Within optB86b-vdW, C18H8N4O2 [C2/m] (at 2 GPa) (remark: doubtful) is found to have an electron effective mass m* of 1.32 m_e.
Within r2SCAN+rVV10, tetragonal intermetallic RhPt<sub>3</sub> [I4/mmm, #139] is found to have a D(E) averaged from about 0.2 eV below to about 0.2 eV above E<sub>F</sub> of 1.788 states/eV per atom and a mean carrier speed at the Fermi energy of 3.604 10⁵ m/s.
monoclinic magnesium manganese titanium nitride (Mg<sub>2</sub>MnTiN<sub>4</sub>) [P2/m, #10] was studied in HSE, where its computed smallest valence-to-conduction band separation at the same k-point equals 1.54 eV.
Within r2SCAN+U+rVV10, monoclinic Cu<sub>3</sub>(SeO<sub>3</sub>)<sub>2</sub>F<sub>2</sub> [C2/m, #12] is found to have a V/N of 13.1 Å³ per atom.
Within r2SCAN+U, monoclinic CaMnTi(PO<sub>4</sub>)<sub>3</sub> [Cc, #9] is found to have a single-crystal elastic constant C11 of 207 GPa, a single-crystal elastic constant C12 of 89.0 GPa, a single-crystal elastic constant C13 of 92.4 GPa, a single-crystal elastic constant C22 of 190 GPa, a single-crystal elastic constant C23 of 86.3 GPa and a single-crystal elastic constant C33 of 203 GPa.
monoclinic cesium rubidium plutonium chloride (Cs<sub>2</sub>RbPuCl<sub>6</sub>) [P2<sub>1</sub>/c, #14] was studied in r2SCAN+U, where its average atomic basin volume of cesium from Bader analysis equals 41.0 Å^3, its average atomic basin volume of rubidium from Bader analysis equals 28.3 Å^3, its average atomic basin volume of plutonium from Bader analysis equals 20.4 Å^3 and its average atomic basin volume of chlorine from Bader analysis equals 38.2 Å^3.
orthorhombic strontium vanadium oxide (SrV<sub>3</sub>O<sub>9</sub>) [C222<sub>1</sub>, #20] was studied in r²SCAN (remark: the magnetic order is undecided), where its magnetization M equals 0.08 μB per atom.
Within r²SCAN, orthorhombic indium rhodium sulfide (In<sub>2</sub>RhS<sub>4</sub>) [Imma, #74] (at T = 600 K) (remark: metallic, and in good metals electrons carry most of the heat; the lattice part leaves out scattering by electrons, so may be too high) is found to have a κ<sub>L</sub> along a in a single 100 nm grain of 1.4 W m⁻¹ K⁻¹, a grain-interior phonon thermal conductivity parallel to b at 100 nm grain size of 1.5 W m⁻¹ K⁻¹ and a κ<sub>L</sub> ∥ c (within one 100 nm grain) of 1.2 W m⁻¹ K⁻¹.
Within r2SCAN+rVV10, triclinic C<sub>28</sub>H<sub>40</sub>Cl<sub>4</sub>N<sub>2</sub>Nb [P1, #1] is found to have a nitrogen 2p occupation number per atom of 3.5, a barycentre of the filled part of the N 2p band referenced to the valence band edge E<sub>v</sub> of -5.56 eV, a hydrogen 1s occupation number per atom of 0.7, a barycentre of the filled part of the H 1s band referenced to the valence band edge E<sub>v</sub> of -5.06 eV, a niobium 4d occupation number per atom of 3.0 and a barycentre of the filled part of the Nb 4d band referenced to the valence band edge E<sub>v</sub> of -4.12 eV.
hexagonal intermetallic Ba<sub>2</sub>Pt<sub>7</sub>Al<sub>12</sub> [P-6, #174] was studied in r²SCAN, where its modulus of rigidity equals 44.4 GPa, its E-modulus equals 118 GPa, its Poisson's ratio (μ) equals 0.33, its density equals 8.72 g/cc, its B equals 114 GPa and its universal elastic anisotropy index equals 0.04.
Within optPBE-vdW, AuGe4GaSb4 [P2] (at 3 GPa) is found to have a V/N of 23.2 Å³ per atom.
monoclinic Cs<sub>6</sub>Au<sub>2</sub>Br<sub>3</sub>Cl [C2/m, #12] was studied in HSE, where its computed bandgap energy equals 3.77 eV.
Within r2SCAN+rVV10, orthorhombic Sb<sub>2</sub>SiS<sub>6</sub> [Pnn2, #34] is found to have a magnetization M of 0.00 μB per atom.
Im-3m W(110) on F-43m InP(110) was studied in r2SCAN+rVV10, where its shortest interatomic distance across the interface equals 2.39 Å and its interfacial dipole shift equals 0.51 eV.
MgIn2S4 [Imma] was studied in r²SCAN, where its bulk modulus equals 72 GPa.
Within r2SCAN+U, monoclinic cobalt fluoride (CoF<sub>3</sub>) [C2/c, #15] is found to have a mean Co spin moment together with the spin it induces in its surroundings of 4 μ_B.
monoclinic Ba<sub>6</sub>Sb<sub>2</sub>PS [P2<sub>1</sub>/c, #14] was studied in r2SCAN+rVV10, where its net μ<sub>spin</sub> (SOC) equals 0.97 μB per formula unit.
Within r²SCAN, hexagonal V<sub>2</sub>GeC [P6<sub>3</sub>/mmc, #194] is found to have a phonon energy at which the cumulative resistivity at 77 K reaches 50% of its total of 19 meV.
trigonal HfP<sub>2</sub>O<sub>6</sub>F<sub>2</sub> [P-3m1, #164] was studied in r2SCAN+rVV10, where its average QTAIM charge of Hf equals 2.89 e, its average QTAIM charge of P equals 3.94 e, its average QTAIM charge of O equals -1.52 e and its average QTAIM charge of F equals -0.83 e.
Within r²SCAN, hexagonal scandium cobalt silicide (ScCo<sub>6</sub>Si<sub>4</sub>) [P-6m2, #187] is found to have a g(E<sub>F</sub>) of 0.45 per eV per atom.
Within GW (G0W0 from HSE06), Ag2ZnSnS4 [Ama2] is found to have a computed bandgap energy of 1.23 eV.
Within r2SCAN+rVV10, trigonal BaAl<sub>2</sub>Si<sub>2</sub>O<sub>8</sub> [P-3, #147] is found to have a modulus of rigidity of 39 GPa and an E-modulus of 102 GPa. When BaAl2Si2O8 (celsian, C2/c) is measured, the Young's modulus is 100 GPa (ceramic).
Within r²SCAN, Nd4PdO7 [P-1] is found to have a single-crystal elastic constant C45 of -5.8 GPa, a single-crystal elastic constant C46 of -7.2 GPa and a single-crystal elastic constant C56 of -2.0 GPa.
Within r2SCAN+U, rhombohedral barium nickel vanadium oxide (BaNi<sub>2</sub>V<sub>2</sub>O<sub>8</sub>) [R-3, #148] (at T = 600 K) is found to have a 100 × F<sub>cubic</sub>/F<sub>harmonic</sub> at classical thermal displacements of 22, a percentage contribution of four-phonon processes to the scattering of heat-carrying phonons of 15 and a tunnelling contribution as a percentage of thermal conductivity of 24.